DFT results

Formula; Space group; Method; Remark; Longitudinal sound velocity [km s⁻¹]; Transverse sound velocity [km s⁻¹]; Average sound velocity [km s⁻¹]; Debye temperature (ΘD) [K]; Minimum lattice contribution to the thermal conductivity [W m-1 K-1]
La6RuRhIn2; R-3, no. 148; r2SCAN; metallic, and in good metals electrons carry most of the heat; 3.29; 1.53; 1.72; 161; 0.35